Computed values

crystal  symmetry  theory  result
CeCo2P2  I4/mmm, no. 139  GGA-PBEsol  unit cell volume 138.4 Å³; number of formula units Z 2; volume per atom 13.84 Å³
Ta3NbNi16Al4  P-43m, no. 215  r2SCAN+rVV10  unit cell volume 288.7 Å³; number of formula units Z 1
Y2SiGeO7  Cm, no. 8  GGA-PBEsol  unit cell volume 296.4 Å³; number of formula units Z 2
Hf2CuAl3  R-3m, no. 166  r²SCAN  unit cell volume (hexagonal axes) 295.4 Å³; number of atoms in the cell 18
NaGeO(AsO4)  C2/c, no. 15  GGA-PBEsol  unit cell volume (Z = 4) 357.8 Å³
Sc2NiAl8  P4/mmm, no. 123  r²SCAN  unit cell volume 180.7 Å³; number of atoms in the cell 11
Te  Pmma, no. 51  r2SCAN+rVV10  unit cell volume (4 atoms) 128.8 Å³; volume per atom 32.20 Å³
Ni2Cu4Al7Sn  Pm, no. 6  GGA-PBEsol  unit cell volume (14 atoms) 199.0 Å³
CdHfF6  R-3, no. 148  r2SCAN+U  unit cell volume (hexagonal axes, 24 atoms) 404.2 Å³
CaCuZnAl  R3m, no. 160  PET-OMAD-S (machine-learned potential)  unit cell volume (hexagonal axes) 235.1 Å³; number of formula units Z 3; volume per atom 19.60 Å³
IrCo2Si6  Immm, no. 71  PET-OMat-S (machine-learned potential)  unit cell volume (18 atoms) 248.8 Å³
Li4La3Ge4  Immm, no. 71  r²SCAN  unit cell volume (Z = 2) 473.4 Å³